Simulation summary

Within r2SCAN, Rh2ZnIn (P4/mmm) is found to have an energy above hull of 20 meV/atom, a cohesive energy of 4.18 eV/atom, a states at Fermi level of 0.32 per eV per atom, an unenhanced Sommerfeld coefficient of 3.00 mJ/(mol K²) and a density of 10.74 g/cm³.
Within r2SCAN, Sc5Co4Al (P4/mmm) is found to have an energy above hull of 4 meV/atom, a cohesive energy of 4.61 eV/atom, a states at Fermi level of 0.43 per eV per atom, an unenhanced Sommerfeld coefficient of 10.0 mJ/(mol K²) and a density of 4.94 g/cm³.
Within r2SCAN, KBa4F10 (I4/m) is found to have an energy above hull of 57 meV/atom, a cohesive energy of 4.89 eV/atom, a states at Fermi level of 1.19 per eV per atom, an unenhanced Sommerfeld coefficient of 42.1 mJ/(mol K²) and a density of 4.35 g/cm³.
PbEuTeO6 (P312) was studied in r2SCAN, where its energy above hull equals 95 meV/atom, its cohesive energy equals 4.36 eV/atom, its states at Fermi level equals 0.50 per eV per atom, its unenhanced Sommerfeld coefficient equals 10.62 mJ/(mol K²), its density equals 7.23 g/cm³ and its formation energy with spin-orbit coupling equals -1.629 eV/atom.
Within r2SCAN, Lu3Ni7B2 (lutetium nickel boride) (P6_3/mmc) is found to have an energy above hull of 0.0 meV/atom, a cohesive energy of 5.37 eV/atom, a states at Fermi level of 0.45 per eV per atom, an unenhanced Sommerfeld coefficient of 12.7 mJ/(mol K²) and a density of 10.54 g/cm³.
Within r2SCAN+rVV10, La3C2Br3 (C2221) is found to have an energy above hull of 0.0 meV/atom, a cohesive energy of 5.58 eV/atom, a states at Fermi level of 0.12 per eV per atom, an unenhanced Sommerfeld coefficient of 2.24 mJ/(mol K²) and a density of 5.34 g/cm³.
Within r2SCAN, Ti4C2AsTe (P-6m2) is found to have an energy above hull of 84 meV/atom, a cohesive energy of 5.80 eV/atom, a states at Fermi level of 0.43 per eV per atom, an unenhanced Sommerfeld coefficient of 8.08 mJ/(mol K²), a density of 6.12 g/cm³ and a formation energy with spin-orbit coupling of -0.909 eV/atom.
Within r2SCAN, MgCuGa intermetallic (P-62m) is found to have an energy above hull of 60 meV/atom, a cohesive energy of 2.98 eV/atom, a states at Fermi level of 0.27 per eV per atom, an unenhanced Sommerfeld coefficient of 1.92 mJ/(mol K²) and a density of 5.66 g/cm³.